Simulation summary

Task: estimate the DFT-PBEsol result for SrCaAgMg (space group P-1).
Answer: cell volume V (16 atoms) 483.8 Å³ and volume per atom 30.24 Å³

Task: estimate the DFT-r2SCAN result for half-Heusler TaCoSn.
Answer: cell volume V 207.7 Å³, number of formula units Z 4 and volume per atom 17.31 Å³

Task: estimate the PET-OMat-S (machine-learned potential) result for Co<sub>2</sub>Sb<sub>2</sub>PS (space group Pm).
Answer: cell volume V 101.9 Å³ and number of formula units Z 1

Task: estimate the DFT-r2SCAN result for Hf<sub>2</sub>CP (space group P-3m1).
Answer: cell volume V 60.66 Å³, number of formula units Z 1 and volume per atom 15.16 Å³

Task: estimate the DFT (LDA) result for Cs2Hg3I8 (space group Cm).
Answer: cell volume V 1065 Å³ and number of formula units Z 2

Task: estimate the DFT-r2SCAN result for WRu<sub>2</sub>Ag (space group Ama2).
Answer: cell volume V (Z = 4) 235.3 Å³

Task: estimate the PET-MAD-S 1.6 (machine-learned potential) result for W<sub>2</sub>Pt<sub>2</sub>AgAu (space group Imma).
Answer: cell volume V 387.7 Å³ and number of formula units Z 4

Q: What does N12 give for Zr<sub>4</sub>Pt<sub>2</sub>NiPd (space group Pm)?
A: The cell volume V is 145.1 Å³ and the number of atoms in the cell is 8.

Task: estimate the r2SCAN+rVV10 result for RbCd<sub>6</sub> (space group P-31m).
Answer: cell volume V 207.5 Å³ and number of atoms in the cell 7

Q: What does DFT-r2SCAN give for ZnSnO<sub>2</sub> (space group Pm)?
A: The cell volume V (Z = 3) is 181.3 Å³.

Q: What does DFT-PBEsol give for TiTaO<sub>4</sub> (space group Cmmm)?
A: The cell volume V (12 atoms) is 133.3 Å³.

Q: What does PBE+D3(BJ) give for NbMoSe2Te2 (space group P3m1)?
A: The cell volume V (6 atoms) is 135.2 Å³ and the volume per atom is 22.53 Å³.

Task: estimate the r2SCAN+D3(BJ) result for Sb<sub>2</sub>Sc<sub>2</sub>Se<sub>3</sub>Te<sub>3</sub> (space group Cm).
Answer: cell volume V 558.4 Å³ and number of atoms in the cell 20

Q: What does DFT-r2SCAN give for K2PtH2F2 (space group I4/mmm)?
A: The cell volume V is 196.7 Å³ and the number of formula units Z is 2.

Q: What does DFT-PBEsol give for Pt<sub>8</sub>Zn<sub>4</sub>Si<sub>3</sub>Ge (space group Cm)?
A: The cell volume V is 498.8 Å³ and the number of formula units Z is 2.

Q: What does EAM (force field) give for TiCo<sub>4</sub>Pt (space group F-43m)?
A: The cell volume V is 301.8 Å³, the number of atoms in the cell is 24 and the volume per atom is 12.58 Å³.